[LDA] AuFe [R-3m]: volume of the unit cell (hexagonal axes, 6 atoms) = 85.57 Å³
[r²SCAN+U] nickel molybdate (NiMoO4) [P-42_1m]: volume of the unit cell (Z = 2) = 128.5 Å³
[PBEsol] L11 PdPt [R-3m]: volume of the unit cell (hexagonal axes) = 88.48 Å³, number of atoms in the cell = 6, volume per atom = 14.75 Å³
[PET-OMat-S (machine-learned potential)] Fe5In [P-3m1]: volume of the unit cell (Z = 1) = 78.50 Å³
[HSE06] Li2UO4 [I4/mmm]: volume of the unit cell (14 atoms) = 192.5 Å³, volume per atom = 13.75 Å³
[r²SCAN+rVV10] InIr3S6 [I4_1/amd]: volume of the unit cell (Z = 8) = 1564 Å³
[PW91] NaNCO [R3m]: volume of the unit cell (hexagonal axes) = 178.4 Å³, number of atoms in the cell = 12
[r²SCAN+U] Co3MnO4 [I4/mmm]: volume of the unit cell (16 atoms) = 159.8 Å³
[HSE06+D3] Hf4SnS9Se [P3m1]: volume of the unit cell = 347.4 Å³, number of atoms in the cell = 15, volume per atom = 23.16 Å³
[PBEsol] In6MoO12 [R-3]: volume of the unit cell (hexagonal axes) = 702.3 Å³, number of atoms in the cell = 57
[r2SCAN] Ca4La5Ge10 [Cmmm]: volume of the unit cell = 973.6 Å³, number of atoms in the cell = 38
[PBE+D4] Bi2Te2Se [R-3m]: volume of the unit cell (hexagonal axes) = 477.8 Å³, number of atoms in the cell = 15
[r2SCAN] Be4Co3S7 [R3m]: volume of the unit cell (hexagonal axes, Z = 3) = 666.1 Å³
[r2SCAN] LiNi2Be [Fm-3m]: volume of the unit cell = 149.3 Å³, number of formula units Z = 4
[r2SCAN] Y7CdGa16 [Amm2]: volume of the unit cell = 1003 Å³, number of atoms in the cell = 48, volume per atom = 20.90 Å³
[r2SCAN] CaHfSi2O7 [C2]: volume of the unit cell (Z = 2) = 270.7 Å³
[PBEsol] AlGa7B16 [P6/mmm]: volume of the unit cell = 220.5 Å³, number of formula units Z = 1
[PBEsol] TiTa2NiSi4 [Pm]: volume of the unit cell (Z = 1) = 114.7 Å³, volume per atom = 14.34 Å³
[SCAN+rVV10] Hf2TiSiGe [Pmc2_1]: volume of the unit cell (10 atoms) = 171.4 Å³
[r2SCAN] Y5Co2Cu [I4/mcm]: volume of the unit cell = 753.0 Å³, number of formula units Z = 4
[MACE-MPA-0 (machine-learned potential)] Ta2Mo4CN5 [P3m1]: volume of the unit cell (12 atoms) = 125.4 Å³
[PBEsol] tribarium silicate (Ba3SiO5) [I4/mcm]: volume of the unit cell (36 atoms) = 584.8 Å³
[r2SCAN] ZrPtSi [F-43m]: volume of the unit cell = 227.8 Å³, number of formula units Z = 4
[PBEsol] In3AlAs4 [Cm]: volume of the unit cell (16 atoms) = 428.3 Å³, volume per atom = 26.77 Å³